First-principles data

Calculations on Sc<sub>2</sub>RhIr (space group P4/mmm, #123) with r2SCAN yield an orbital-resolved DOS at E<sub>F</sub> for Sc 3d (eV⁻¹ per Sc atom) of 0.15, an orbital-resolved DOS at E<sub>F</sub> for Rh 4d (eV⁻¹ per Rh atom) of 0.32 and an orbital-resolved DOS at E<sub>F</sub> for Ir 5d (eV⁻¹ per Ir atom) of 0.18.